Calculated properties

C6H10Br2HgN2S4 (space group P-1) by rVV10 => volume of the unit cell (50 atoms) 694.3 Å³